Calculated properties

orthorhombic HfWTi2O8 (hafnium tungsten titanium oxide) (space group #44)
functional: DFT (PBEsol)
cell volume: 267.0 Å³
number of formula units Z: 2